Computed values

HfCu$_2$S$_3$ (#11)
functional: r²SCAN+rVV10
single-layer electron affinity: 4.53 eV
overall nucleus-to-nucleus thickness of the 2D sheet: 3.18 angstrom
interlayer d-spacing of the bulk: 5.81 angstrom
shortest distance between atoms in adjacent layers: 3.54 angstrom